First-principles data

* TiRhIn5 in P4/mmm: DFT-r2SCAN resistivity times mean free path along worst axis 29.7 ×10⁻¹⁶ Ω m²
* CrMnInC in P3̄m1: DFT-r2SCAN resistivity times mean free path along worst axis 229 ×10⁻¹⁶ Ω m²
* rhombohedral PdAl: DFT-r2SCAN resistivity times mean free path along worst axis 39.9 ×10⁻¹⁶ Ω m²
* CaMgAl in Imma: DFT-r2SCAN resistivity times mean free path along worst axis 16.1 ×10⁻¹⁶ Ω m²
* ordered RhIn₀.₇₅Ga₀.₂₅ in P4/mmm: DFT-r2SCAN resistivity times mean free path along worst axis 18.6 ×10⁻¹⁶ Ω m²
* CaHfPt₂ in P4/mmm: DFT-r2SCAN resistivity times mean free path along worst axis 12.6 ×10⁻¹⁶ Ω m²
* SrIr in P6₃/mmc: r2SCAN+rVV10 resistivity times mean free path along worst axis 217 ×10⁻¹⁶ Ω m²
* Y₆Pd₂Zn in Immm: DFT-r2SCAN resistivity times mean free path along worst axis 39.9 ×10⁻¹⁶ Ω m²
* La₅S₈ in I4̄: r2SCAN+rVV10 resistivity times mean free path along worst axis 166 ×10⁻¹⁶ Ω m², spin polarisation of current -100 %
* Mg3IrSi3 in C2/m: DFT-r2SCAN resistivity times mean free path along worst axis 34.1 ×10⁻¹⁶ Ω m²
* BaCu₅P₃ in Cmcm: DFT-r2SCAN resistivity times mean free path along worst axis 42.8 ×10⁻¹⁶ Ω m²
* NiAsS in P2₁/c: DFT-r2SCAN resistivity times mean free path along worst axis 49.3 ×10⁻¹⁶ Ω m²
* La₂PdPtCu in P2₁/m: DFT-r2SCAN resistivity times mean free path along worst axis 26.7 ×10⁻¹⁶ Ω m²
* Sr₂IrSn₂ in C2/m: DFT-r2SCAN resistivity times mean free path along worst axis 56.5 ×10⁻¹⁶ Ω m²
* MgZrHg₂ in P4/mmm: DFT-r2SCAN resistivity times mean free path along worst axis 15.4 ×10⁻¹⁶ Ω m²
* MgPd₂Si₂ in Fmmm: DFT-r2SCAN resistivity times mean free path along worst axis 17.0 ×10⁻¹⁶ Ω m²
* ZrVAl in Imma: DFT-r2SCAN resistivity times mean free path along worst axis 35.9 ×10⁻¹⁶ Ω m², spin polarisation of current 8 %
* Mg₂GaAs in R3̄m: DFT-r2SCAN resistivity times mean free path along worst axis 82.8 ×10⁻¹⁶ Ω m²
* Y₃Mg₃Pd₂Ga in P6̄2m: DFT-r2SCAN resistivity times mean free path along worst axis 30.2 ×10⁻¹⁶ Ω m²
* Hf₄GaGe in I422: DFT-r2SCAN resistivity times mean free path along worst axis 22.7 ×10⁻¹⁶ Ω m²
* PtSn₂ in P2₁/c: DFT-r2SCAN resistivity times mean free path along worst axis 20.7 ×10⁻¹⁶ Ω m²
* Hf₃ZrC₂Sb₂ in P3m1: DFT-r2SCAN resistivity times mean free path along worst axis 21.4 ×10⁻¹⁶ Ω m²
* TbRu₂CP in Cmcm: DFT-r2SCAN resistivity times mean free path along worst axis 33.5 ×10⁻¹⁶ Ω m²
* ordered CaIn₀.₇₅Al₀.₂₅ in P4/mmm: DFT-r2SCAN resistivity times mean free path along worst axis 15.8 ×10⁻¹⁶ Ω m²
* Ca2MgNi2 in C2/c: DFT-r2SCAN resistivity times mean free path along worst axis 27.3 ×10⁻¹⁶ Ω m²
* Mg₂AgAuGa in P2₁/m: DFT-r2SCAN resistivity times mean free path along worst axis 21.5 ×10⁻¹⁶ Ω m²
* Mg3NiPd2 in P4/mmm: DFT-r2SCAN resistivity times mean free path along worst axis 11.9 ×10⁻¹⁶ Ω m², spin polarisation of current 11 %
* Nb₄FeSi₃ in I4/mcm: DFT-r2SCAN resistivity times mean free path along worst axis 36.3 ×10⁻¹⁶ Ω m², spin polarisation of current 19 %
* Cs₂CdZn₃F₁₂ in R3̄m: DFT-r2SCAN resistivity times mean free path along worst axis 72.2 ×10⁻¹⁶ Ω m², spin polarisation of current -100 %
* Ba₃YZr₂O₉ in P3̄m1: DFT-r2SCAN resistivity times mean free path along worst axis 54.0 ×10⁻¹⁶ Ω m², spin polarisation of current -100 %
* CaLaY₂Fe in P4/mmm: DFT-r2SCAN resistivity times mean free path along worst axis 57.9 ×10⁻¹⁶ Ω m²
* ScNb₂Co₉ in R3̄m: DFT-r2SCAN resistivity times mean free path along worst axis 19.1 ×10⁻¹⁶ Ω m², spin polarisation of current 33 %